| compound | space group | system | functional | remark | result |
|---|---|---|---|---|---|
| Ag2GaBSe4 | I-4 | - | DFT-r2SCAN | signs depend on the cell's orientation | ionic Pockels tensor component r41^ion -1.08 pm/V; ionic Pockels tensor component r63^ion -0.40 pm/V; ionic Pockels tensor component r51^ion 0.15 pm/V; ionic Pockels tensor component r13^ion -0.04 pm/V |
| tetragonal BaNiSi | P4/nmm | - | r²SCAN+rVV10 | - | hyperbolic spectral bandwidth Δ(ħω) 0.00 eV; mean imaginary part of the interband dielectric function from 800 to 2500 nm 21 |
| monoclinic C3H5F5N2O2V2 | P21 | - | r²SCAN+rVV10 | - | total magnetic moment per atom 0.00 μB per atom |
| tetragonal Ti11Sb5 | I422 | - | DFT-r2SCAN | - | absorption cross section per particle volume (C_abs/V) for a small sphere immersed in water, 400 to 700 nm 16 μm²/μm³; absorption cross section per particle volume (C_abs/V) for a small sphere immersed in water, 700 to 1350 nm 5.0 μm²/μm³ |
| β-Al1.5In0.25Ga0.25O3/β-(Al0.375Ga0.625)2O3 heterojunction, (−201) orientation, at the in-plane lattice constant of β-Ga2O3 | - | - | a dielectric-dependent hybrid with spin–orbit coupling | - | CBM of β-(Al0.375Ga0.625)2O3 relative to β-Al1.5In0.25Ga0.25O3 -0.444 eV; calculated band gap Eg of β-Al1.5In0.25Ga0.25O3 6.254 eV; calculated band gap Eg of β-(Al0.375Ga0.625)2O3 5.731 eV |
| tetragonal TaVIr2 | P4/mmm | - | r²SCAN with spin–orbit coupling | - | m_orb(V) for M ∥ b 0.001 μ_B |
| C12H18MoN6O3 | R-3 | - | r²SCAN+rVV10 | - | energy above the hull (EAH) 179 meV per atom; cohesive energy 4.72 eV/atom; D_calc 1.85 g/cc |
| tetragonal MgIn2S4 | I-42m | - | r²SCAN+rVV10 | - | vibrational Helmholtz free energy at 50 K 39 meV per atom; vibrational Helmholtz free energy at 100 K 35 meV per atom; vibrational Helmholtz free energy at 200 K 18 meV per atom; vibrational Helmholtz free energy at 298 K -9 meV per atom; vibrational Helmholtz free energy at 600 K -134 meV per atom; vibrational Helmholtz free energy at 1000 K -357 meV per atom |
| tetragonal NbSe4 | P4/mcc | - | r²SCAN, from the Fermi surface | - | average plasma frequency 2.87 eV |
| trigonal InSnAsSe | P3m1 | - | r²SCAN+rVV10 | - | C11 86.8 GPa; C12 23.4 GPa; C13 17.4 GPa; C33 27.5 GPa; C44 14.3 GPa; C14 -8.7 GPa |
| orthorhombic ZnBeSe2 | Pmn21 | holes | HSE06 with spin–orbit coupling | - | S (600 K, doping 1e+18 cm⁻³) 543 μV/K; S (600 K, doping 1e+19 cm⁻³) 348 μV/K; S (600 K, doping 1e+20 cm⁻³) 172 μV/K; S (600 K, doping 1e+21 cm⁻³) 68 μV/K |
| orthorhombic BaHf2SnS6 | Pmc21 | - | r²SCAN+rVV10 | - | total magnetic moment per atom 0.00 μB per atom |
| La2ZnO4 | Pnma | at 300 K | DFT-r2SCAN | - | lattice component of thermal conductivity (κl) 3.7 W m⁻¹ K⁻¹; isotopically pure κph 3.7 W m⁻¹ K⁻¹; lattice thermal conductivity at a grain size of 100 nm 2.4 W m⁻¹ K⁻¹; lattice thermal diffusivity 1.8 mm²/s; volumetric heat capacity at constant volume 2.03 MJ/(m³ K); heat-capacity-weighted anharmonic linewidth (% of frequency) 3.4 |
| tetragonal Ti4WCo5 | P4/mmm | - | DFT-r2SCAN | - | mean imaginary part of the interband dielectric function from 800 to 2500 nm 24 |
| triclinic YBO3 | P-1 | - | DFT-r2SCAN | - | maximum phonon frequency 1483 cm^-1; maximum ωLO(Γ) 1483 cm^-1; phonon band center 512 cm^-1; Debye temp. (from avg. phonon frequency) 982 K; widest gap in the phonon density of states 208 cm^-1; zero-point energy 95.2 meV per atom |
| Y2Rh5As2 | P4/mmm | - | DFT-r2SCAN | - | average Y Bader charge 1.79 e; average Rh Bader charge -0.62 e; average As Bader charge -0.24 e |